First-principles data

Formula & Space group & Case & Theory & Remark & Result \\
\hline
Al5 Co2 & No. 194 & Ir$_\text{Co}$ (12-fold site), site fraction 1/8 & LDA & doubtful: it includes the strain energy of another functional's geometry & substitution energy -0.9 eV \\
Be1 F6 Hg1 Rb1 & No. 5 & - & r2SCAN shifted to the HSE06 gap & - & theoretical excess of the optical onset over the energy gap 0.10 eV; threshold energy for direct absorption of 10 per micrometer 2.07 eV; direct absorption coefficient at 589 nm 13 per μm; theoretical maximum power conversion efficiency of a 0.5 μm thick solar cell from direct absorption 11.2 % \\